| compound | symmetry | theory | result |
|---|---|---|---|
| orthorhombic C2H6AlCl3Se | Pbcm | r2SCAN+rVV10 shifted to the HSE06 gap | refractive index at long wavelengths 1.69; electronic permittivity 2.84; refractive index at 589 nm 1.71; birefringence at long wavelengths 0.049; birefringence at 589 nm 0.050; Abbe number 44 |
| triclinic CsV2MoO8 | P-1 | r2SCAN+U shifted to the HSE06 gap | refractive index at long wavelengths 2.15; electronic permittivity 4.62; refractive index at 589 nm 2.19; birefringence at long wavelengths 0.151; birefringence at 589 nm 0.328; onset of direct absorption at 1 per μm 1.40 eV |
| monoclinic MgMn3(P2O7)2 | P21/c | r2SCAN+U shifted to the HSE06 gap | refractive index at long wavelengths 1.69; electronic permittivity 2.85; refractive index at 589 nm 1.70; birefringence at long wavelengths 0.004; birefringence at 589 nm 0.005; Abbe number 66 |
| orthorhombic NpNF | Pmmn | r2SCAN shifted to the HSE06 gap | refractive index at long wavelengths 2.69; electronic permittivity 7.22; refractive index at 589 nm 3.22; birefringence at long wavelengths 0.484; birefringence at 589 nm 0.793; onset of direct absorption at 1 per μm 1.87 eV |
| triclinic C17H13FO2 | P-1 | r2SCAN+rVV10 shifted to the HSE06 gap | refractive index at long wavelengths 1.86; electronic permittivity 3.47; refractive index at 589 nm 1.95; birefringence at long wavelengths 0.405; birefringence at 589 nm 0.493; Abbe number 12 |
| CsPbSeF | R-3m | r2SCAN+rVV10 shifted to the HSE06 gap | refractive index at long wavelengths 2.38; electronic permittivity 5.67; refractive index at 589 nm 2.71; birefringence at long wavelengths 0.372; birefringence at 589 nm 0.671; onset of direct absorption at 1 per μm 2.57 eV |
| rhombohedral TlNdSe2 | R-3m | r2SCAN+rVV10 shifted to the HSE06 gap | refractive index at long wavelengths 2.75; electronic permittivity 7.57; refractive index at 589 nm 3.04; birefringence at long wavelengths 0.040; birefringence at 589 nm 0.054; onset of direct absorption at 1 per μm 2.55 eV |
| orthorhombic ScCm2TaO7 | Imma | r2SCAN shifted to the HSE06 gap | refractive index at long wavelengths 2.11; electronic permittivity 4.43; refractive index at 589 nm 2.15; birefringence at long wavelengths 0.046; birefringence at 589 nm 0.051; Abbe number 35 |